First-principles data

crystal & symmetry & theory & remark & result \\
\hline
SnSTe & No. 216 & MACE-MPA-0 (machine-learned potential) & - & unit cell volume (48 atoms) 1411 Å³ \\
Zr3In & No. 194 & rSCAN & - & unit cell volume (8 atoms) 179.1 Å³ \\
InAl2 & I4/mmm & PET-OMAD-S (machine-learned potential) & - & unit cell volume (6 atoms) 116.2 Å³ \\
LiSrSb & Pnma & DFT-PBE & - & unit cell volume (12 atoms) 332.0 Å³ \\
TlHf4Te5 & No. 187 & r2SCAN+rVV10 & - & unit cell volume 252.8 Å³; number of atoms in the cell 10; volume per atom 25.28 Å³ \\
Mo7SeBr16Cl8 & No. 8 & r2SCAN+U+rVV10 & - & unit cell volume 1853 Å³; number of atoms in the cell 64 \\
Sn3SiGe4 & P3m1 & PET-OMat-S (machine-learned potential) & - & unit cell volume 223.7 Å³; number of atoms in the cell 8 \\
Tl4BiCl7 & No. 12 & r2SCAN+rVV10 & - & unit cell volume (Z = 2) 730.3 Å³ \\
HfGa2 & No. 65 & DFT (r2SCAN) & - & unit cell volume (12 atoms) 206.5 Å³; volume per atom 17.21 Å³ \\
YSc2Ga3N6 & C2/m & DFT-PBE & - & unit cell volume (24 atoms) 280.5 Å³ \\
Li3Au2F5 & No. 71 & DFT-PBEsol & - & unit cell volume (20 atoms) 206.2 Å³; volume per atom 10.31 Å³ \\
TaNbWCu3 & No. 6 & DFT (r2SCAN) & - & unit cell volume (6 atoms) 86.40 Å³ \\
body-centered cubic V & - & DFT-PBEsol & - & unit cell volume 25.89 Å³; number of atoms in the cell 2; volume per atom 12.95 Å³ \\
LaTiAu2Ga & I-4m2 & MS-PBEl & - & unit cell volume 211.6 Å³; number of atoms in the cell 10 \\
Sc2GaAlC & P4/mmm & DFT (r2SCAN) & - & unit cell volume (5 atoms) 80.10 Å³ \\
Na2TiCl6 & P-3m1 & PET-OMat-S (machine-learned potential) & doubtful: it relaxed to a cell whose proportions differ from the given one's by over 8% & unit cell volume (9 atoms) 272.4 Å³; volume per atom 30.26 Å³ \\
SnZnO2 & No. 99 & rVV10 & - & unit cell volume (Z = 1) 69.54 Å³; volume per atom 17.39 Å³ \\
NaAuO2 & No. 63 & hybrid DFT (HSE06) & - & unit cell volume (16 atoms) 244.0 Å³ \\
SrSn2 & No. 62 & hybrid DFT (HSE06) & - & unit cell volume (24 atoms) 802.3 Å³; volume per atom 33.43 Å³ \\
Pt2NiGa & No. 123 & SCAN & - & unit cell volume (4 atoms) 53.28 Å³; volume per atom 13.32 Å³ \\
emplectite BiCuS2 & - & r2SCAN+rVV10 & - & unit cell volume 345.3 Å³; number of atoms in the cell 16; volume per atom 21.58 Å³ \\
SnHf2SiO8 & No. 71 & MACE-MPA-0 (machine-learned potential) & - & unit cell volume 273.9 Å³; number of formula units Z 2 \\
Au8Ag & No. 139 & DFT-PBEsol & - & unit cell volume 305.1 Å³; number of formula units Z 2 \\
Ba3SnTe4 & Pmm2 & SevenNet-0 (machine-learned potential) & - & unit cell volume 337.1 Å³; number of formula units Z 1 \\
PbCdSSe & P3m1 & DFT (r2SCAN) & - & unit cell volume 113.9 Å³; number of atoms in the cell 4 \\
CsNa2Lu3F12 & P3 & DFT-PBE & - & unit cell volume (Z = 1) 242.1 Å³ \\
NbNiSi & No. 186 & PET-OMat-S (machine-learned potential) & - & unit cell volume (Z = 2) 83.93 Å³ \\
Hf2N2Se & No. 164 & PET-MAD-S 1.6 (machine-learned potential) & - & unit cell volume 74.93 Å³; number of atoms in the cell 5; volume per atom 14.99 Å³ \\
Ba3LaTc2O9 & No. 194 & DFT (r2SCAN) & - & unit cell volume (Z = 2) 465.9 Å³; volume per atom 15.53 Å³ \\
CaSrHfTiO6 & No. 216 & MACE-MPA-0 (machine-learned potential) & - & unit cell volume 518.9 Å³; number of atoms in the cell 40 \\
YScO3 & No. 156 & DFT-PBE & - & unit cell volume (Z = 1) 62.78 Å³; volume per atom 12.56 Å³ \\
FeCo2Pt & No. 123 & DFT (LDA) & - & unit cell volume (Z = 1) 45.92 Å³ \\